| Compound | Symmetry | Theory | Result |
|---|---|---|---|
| AlGaP2 | #160 | HSE12s | cell volume (hexagonal axes) 489.7 Å³; number of formula units Z 6 |
| Co8Ni9Y2 | #166 | DFT-r2SCAN | cell volume (hexagonal axes, 57 atoms) 707.4 Å³ |
| CGeOSr | #156 | DFT-PBEsol | cell volume 64.11 Å³; number of atoms in the cell 4 |
| Br6CeTl3 | #14 | r2SCAN+U | cell volume (20 atoms) 752.8 Å³; volume per atom 37.64 Å³ |
| Al2BaO4 | #88 | r2SCAN+D3(BJ)-ATM | cell volume 365.9 Å³; number of atoms in the cell 28; volume per atom 13.07 Å³ |
| In2Sc3Se6 | #12 | r2SCAN+rVV10 | cell volume 554.2 Å³; number of atoms in the cell 22; volume per atom 25.19 Å³ |
| chalcopyrite GaLiTe2 | #122 | DFT-r2SCAN | cell volume 481.0 Å³; number of formula units Z 4 |
| CuSbZn | #216 | DFT-HSE06 | cell volume (Z = 4) 235.8 Å³; volume per atom 19.65 Å³ |
| Al3CuRh2 | #123 | DFT-r2SCAN | cell volume (6 atoms) 78.75 Å³ |
| BaCu2P2Sr | #164 | DFT-PBEsol | cell volume 127.2 Å³; number of formula units Z 1 |
| Al4AsPSb2 | #82 | DFT (LDA) | cell volume (16 atoms) 391.5 Å³ |
| Th2MoOs3 | R-3m | DFT-r2SCAN | cell volume (hexagonal axes) 350.6 Å³; number of atoms in the cell 18 |
| AlInS3 | #167 | DFT-PBE | cell volume (hexagonal axes, Z = 6) 594.0 Å³; volume per atom 19.80 Å³ |
| CaTe | P63/mmc | PET-OMat-S (machine-learned potential) | cell volume 132.8 Å³; number of atoms in the cell 4 |
| monoclinic CNa2O3 | - | DFT-PBEsol | cell volume (24 atoms) 274.5 Å³; volume per atom 11.44 Å³ |
| CGaNb2 | #160 | DFT-r2SCAN | cell volume (hexagonal axes, 12 atoms) 172.9 Å³ |